Calculated properties

Task: estimate the DFT-PBEsol result for chalcopyrite lithium aluminum telluride (carriers: holes, per-atom: 0.05).
Answer: superconducting temperature with 0.05 holes per atom 0.8 K, superconducting temperature by anisotropic theory with 0.05 holes per atom 0.9 K, electron-phonon coupling λ with 0.05 holes per atom 0.49 and logarithmic mean energy of the phonons that couple with 0.05 holes per atom 8.8 meV